Simulation summary

Compound; Symmetry; Functional; Formation energy [eV per atom]
orthorhombic ordered Sn0.125Ge0.25Si0.625; Pmm2, #25; DFT (LDA); 0.08